First-principles data

crystal	symmetry	theory	result
cubic In1 Ni1 Sb1	F-43m	r²SCAN	volume of the unit cell (Z = 4) 241.0 Å³
tetragonal Ag2 Ru1 Sc2	I4/mmm	r²SCAN	conventional cell volume 177.2 Å³; number of formula units Z 2; volume per atom 17.72 Å³
beta-NaVO3	Pnma	r²SCAN	cell volume 274.0 Å³; number of atoms in the cell 20
rhombohedral tricobalt carbide	R-3c	PBEsol	volume of the unit cell (hexagonal axes) 221.8 Å³; number of atoms in the cell 24
orthorhombic Ga1 Pt2 Sb1	Pmn2_1	PBEsol	unit cell volume (Z = 2) 141.4 Å³
cubic titanium(IV) oxide	Fd-3m	PET-OMAD-S (machine-learned potential)	unit cell volume (24 atoms) 578.1 Å³; volume per atom 24.09 Å³
trigonal Co3 Fe2 Ge1	P-3m1	TM	unit cell volume (6 atoms) 68.01 Å³; volume per atom 11.34 Å³
trigonal Ca2 F2 Se1	P-3m1	LDA	volume of the conventional unit cell 85.87 Å³; number of formula units Z 1
Ti3SiO8	C2/m	rigid-ion Morse (force field)	unit cell volume (Z = 2) 237.9 Å³
trigonal Co1 Ni1 Pd1	P3m1	PET-OMat-S (machine-learned potential)	conventional cell volume (3 atoms) 37.59 Å³; volume per atom 12.53 Å³
tetragonal Ga3 Zr1	I4/mmm	r²SCAN	volume of the conventional unit cell 137.4 Å³; number of formula units Z 2
Mg8NiIn2	Immm	r²SCAN	unit-cell volume (Z = 2) 461.3 Å³; volume per atom 20.97 Å³
tetragonal Ga1 Ni5 P1	P4/mmm	HSE12	unit-cell volume 78.01 Å³; number of atoms in the cell 7
tetragonal Al1 Mn1 Ni1	P4/nmm	LDA	unit cell volume 65.79 Å³; number of formula units Z 2; volume per atom 10.97 Å³
Y5Pt2Bi	I4/mcm	r²SCAN	unit cell volume (Z = 4) 839.7 Å³
trigonal C2 Hf2 N1 Zr1	P-3m1	r²SCAN	unit cell volume (Z = 1) 74.51 Å³